Calculated properties

At the hybrid DFT (HSE06) level, AlB2-type plutonium diboride (under uniaxial strain of +3% in the [0001] direction) (remark: not the ground state) shows a net magnetic moment μ of 1.56 Bohr magnetons per atom.

According to HSE06+D3, cubic boron arsenide (F-43m) has a net magnetic moment μ of 0.00 Bohr magnetons per atom.

According to r2SCAN+U, Zn2NiV3O8 (C2) has a net magnetic moment μ of 0.00 Bohr magnetons per atom.

According to DFT (r2SCAN), VAl12 (Im-3) has a net magnetic moment μ of 0.12 Bohr magnetons per atom.

At the DFT (r2SCAN) level, TaMoO4 (Cmmm) shows a net magnetic moment μ of 0.00 Bohr magnetons per atom.

According to DFT (r2SCAN), HgZnSe2 (C2/c) has a net magnetic moment μ of 0.00 Bohr magnetons per atom.

According to DFT (r2SCAN), Mg2Cr3VS8 (R-3m) has a net magnetic moment μ of 0.79 Bohr magnetons per atom.

At the DFT (r2SCAN) level, Li4RhTiO6 (C2) shows a net magnetic moment μ of 0.00 Bohr magnetons per atom.

According to r2SCAN+rVV10, TaO2 (P21/c) has a net magnetic moment μ of 0.00 Bohr magnetons per atom.

At the DFT (r2SCAN) level, MnPd4Au3 (I4/mmm) shows a net magnetic moment μ of 0.00 Bohr magnetons per atom.

At the r2SCAN+U level, Sr3Ca5Mn5Ti3O24 (P1) shows a net magnetic moment μ of 0.00 Bohr magnetons per atom.

At the DFT (r2SCAN) level, Y3Mg2Pd2 (Cmmm) shows a net magnetic moment μ of 0.05 Bohr magnetons per atom.

According to DFT (r2SCAN), Li3UO3N (P63/mmc) has a net magnetic moment μ of 0.00 Bohr magnetons per atom.

According to DFT (r2SCAN), MnFeAl (P4/nmm) has a net magnetic moment μ of 0.00 Bohr magnetons per atom.

At the DFT (r2SCAN) level, Y5Si3 (I4/mcm) shows a net magnetic moment μ of 0.36 Bohr magnetons per atom.

According to HSE06+D3, (NH4)8(ClO4)(IO4)7 (P1) has a net magnetic moment μ of 0.00 Bohr magnetons per atom.

At the WC level, MnPd2In (Fm-3m) (+1.5% biaxial strain in the (001) plane, other dimensions held) shows a net magnetic moment μ of 1.07 Bohr magnetons per atom.

When Fe3O4 (Fd-3m) is measured, the saturation moment per atom is 0.586 μB (magnetite, 0 K). At the DFT (r2SCAN) level, magnetite (iron(II,III) oxide) (Fd-3m) shows a net magnetic moment μ of 0.57 Bohr magnetons per atom.

At the r2SCAN+rVV10 level, Co3GeTe2 (P63/mmc) shows a net magnetic moment μ of 0.26 Bohr magnetons per atom.

At the HSE06+D3 level, CuHgTeBr (Pmma) shows a net magnetic moment μ of 0.00 Bohr magnetons per atom.

According to DFT (r2SCAN), Ni7Sn (Fm-3m) has a net magnetic moment μ of 0.48 Bohr magnetons per atom.

According to DFT (r2SCAN), Cu2V2O7 (copper pyrovanadate) (C2/m) has a net magnetic moment μ of 0.00 Bohr magnetons per atom.

According to r2SCAN+rVV10, ZnAl2Si (P4/mmm) has a net magnetic moment μ of 0.00 Bohr magnetons per atom.

At the DFT (r2SCAN) level, VRh2Ir (Cmcm) shows a net magnetic moment μ of 0.00 Bohr magnetons per atom.

According to DFT (r2SCAN), MnAl3 (P63/mmc) has a net magnetic moment μ of 0.64 Bohr magnetons per atom.

According to DFT (r2SCAN), VPd15In4 (P4/mmm) has a net magnetic moment μ of 0.00 Bohr magnetons per atom.

According to DFT (LDA), Nb2Mn3Sn (R-3m) (at the lattice parameters of Nb2Mn3Ge) has a net magnetic moment μ of 0.45 Bohr magnetons per atom.

According to hybrid DFT (HSE06), MnGa4 (Im-3m) (remark: not the ground state) has a net magnetic moment μ of 0.17 Bohr magnetons per atom.

According to DFT (r2SCAN), Ti2Cu2AuZn2 (R-3m) has a net magnetic moment μ of 0.00 Bohr magnetons per atom.

At the r2SCAN+U level, MnFe3(PO4)4 (Pc) shows a net magnetic moment μ of 0.00 Bohr magnetons per atom.

According to DFT (r2SCAN), Hf5Au3 (P4/mmm) (remark: the magnetic order is undecided) has a net magnetic moment μ of 0.00 Bohr magnetons per atom.

At the r2SCAN+rVV10 level, NaCdPuCl6 (P-31c) shows a net magnetic moment μ of 0.56 Bohr magnetons per atom.